Simulation summary

KN₂Re (P6₃/mmc, #194) | r²SCAN+rVV10 | unit-cell volume (8 atoms) 94.64 Å³
TaNb5AsP5 (Cm) | PET-MAD-S 1.6 (machine-learned potential) | cell volume V 388.6 Å³ | number of formula units Z 2
CaCl₂Cs₂I₂ (I4/mmm, #139) | PBEsol | conventional cell volume 550.5 Å³ | number of atoms in the cell 14
Hf₂S₆Zr (P3̄m1, #164) | PBE+D3(BJ) | unit cell volume 195.4 Å³ | number of formula units Z 1
Cl₆CuLi₃ (R3, #146) | HSE06 | volume of the conventional unit cell (hexagonal axes, 30 atoms) 575.2 Å³
CrFeSb₂ (P3̄m1, #164) | PBEsol | cell volume V (Z = 1) 70.88 Å³
ordered In₀.₂₅Al₀.₇₅P (P3m1, #156) | SG4 | conventional cell volume (8 atoms) 171.5 Å³
AgBi₃ (R3̄m, #166) | r²SCAN+rVV10 | conventional cell volume (hexagonal axes, 12 atoms) 350.4 Å³ | volume per atom 29.20 Å³
BaPbSO5 (Cm) | SevenNet-l3i5 (machine-learned potential) | volume of the conventional unit cell 570.4 Å³ | number of formula units Z 4 | volume per atom 17.82 Å³
titanium monosilicide (P6₃/mmc, #194) | PBEsol | conventional cell volume (Z = 2) 65.64 Å³
Cs₂F₆PbZn (Fm3̄m, #225) | PBEsol | unit cell volume 720.0 Å³ | number of formula units Z 4
CuFFeH₂O₃ (P1̄, #2) | r²SCAN+U+rVV10 | cell volume V (Z = 2) 141.4 Å³
SnCl2F (I4/mmm) | PBEsol | cell volume 467.4 Å³ | number of atoms in the cell 16 | volume per atom 29.22 Å³
MoO3 (Cmcm) | LDA | unit cell volume 189.3 Å³ | number of formula units Z 4
La₂PPd₈ (Amm2, #38) | r²SCAN | unit cell volume 406.8 Å³ | number of formula units Z 2
As₃Ga₂In (Cmc2₁, #36) | PET-OMAD-S (machine-learned potential) | unit-cell volume 586.0 Å³ | number of atoms in the cell 24 | volume per atom 24.42 Å³
B2 AlPt (Pm3̄m, #221) | r²SCAN | cell volume V (2 atoms) 28.83 Å³
GeNaSb (P3m1, #156) | LDA | volume of the conventional unit cell (Z = 1) 78.67 Å³
β-mercury sulfide (F4̄3m, #216) | LDA | unit cell volume (Z = 4) 198.7 Å³
C18H10N2O2S2 (Cc) | r²SCAN+rVV10 | cell volume V 1380 Å³ | number of atoms in the cell 136
IO₄Sb₂Yb (P4/mmm, #123) | r²SCAN | unit cell volume 132.6 Å³ | number of formula units Z 1
CuFeMg₁₄O₁₆ (P4/mmm, #123) | PET-OMat-S (machine-learned potential) | unit cell volume 311.0 Å³ | number of formula units Z 1 | volume per atom 9.718 Å³
P₂Sb₂Ti (Amm2, #38) | PBEsol | volume of the conventional unit cell (Z = 2) 208.9 Å³
BeN₂Sr₂ (I4/mmm, #139) | r²SCAN | volume of the unit cell (10 atoms) 172.3 Å³